Simulation summary

crystal & symmetry & case & functional & paramagnet's gap by DMFT [eV] & paramagnet's largest lasting local moment along one axis by DMFT [μB] & largest instantaneous local moment along one axis by DMFT [μB] \\
\hline
Co$_2$Pd$_{14}$S$_7$ & Fmm2 & double counting: fixed, bands: pbesol, kelvin: 600 & PBEsol+DMFT at 600 K with a fixed double counting, paramagnetic & 0.0 & 1.80 & 1.97 \\